formula; space group; method; remark; result
OsTaLiGe; F4̄3m, no. 216; r2SCAN shifted to the HSE06 gap; -; "long-wavelength limit of the optical refractive index n∞ 4.24; high-frequency dielectric constant 18.0; refractive index at 589 nm 5.68; photon energy hν at the 1 per micron onset of direct absorption 2.22 eV; theoretical absorption edge offset above Eg 1.02 eV; photon energy hν at the 10 per micron onset of direct absorption 2.24 eV"
trigonal PtSe₂(0001)/t-HfO₂(101) stack; -; r2SCAN+rVV10; this method failed a lab check: work of separation; work of interfacial separation 0.58 J/m^2